{"compound": "Ti4PAsBiSb", "space_group": "P2/m, monoclinic", "system": "+3% biaxial strain in the (001) plane", "method": "MACE-MPA-0 (machine-learned potential)", "strain energy per atom [meV atom⁻¹]": 12.61, "avg. in-plane stress (+ = tension) [GPa]": 3.436}